First-principles data

With DFT-r2SCAN, we obtain for AuTi2S4 in Fd-3m a modulus of rigidity of 27.3 GPa, a Young modulus of 75.0 GPa, a ν of 0.37, a D<sub>calc</sub> of 5.18 g/cm3, a bulk modulus of elasticity of 97.6 GPa and a Ranganathan–Ostoja-Starzewski anisotropy index of 0.38. Calculations on SrBi2Cu2O4Te2 in I4/mmm with r2SCAN+rVV10 yield a modulus of rigidity of 24.8 GPa, a Young modulus of 62.6 GPa, a ν of 0.26, a D<sub>calc</sub> of 7.35 g/cm3, a bulk modulus of elasticity of 36.4 GPa and a Ranganathan–Ostoja-Starzewski anisotropy index of 1.4.